First-principles data

Compound	Symmetry	Case	Method	Remark	Result
orthorhombic Fe5Ni6Cu	Cmmm	-	r2SCAN + spin-orbit coupling	-	magnetic anisotropy constant 0.076 MJ/m³; magnetic anisotropy energy 0.0058 meV per magnetic atom; magnetic anisotropy field 0.12 T; magnetic hardness parameter 0.19; bound on the energy product 141 kJ/m³; spin magnetisation 1.65 T
MgNi3As2	C2/m	-	r2SCAN meta-GGA	-	formation energy -0.4 eV per atom
Mo3Al2GeSi3	C2	-	r2SCAN meta-GGA	-	formation energy -0.4 eV per atom
h-boron nitride	-	C-vacancy pair (CN–VB)	PBE0	C_N–v_B(-3) may not be converged; C_N–v_B can rearrange into a lower defect	transition level above valence band (-2/-3) 5.50 eV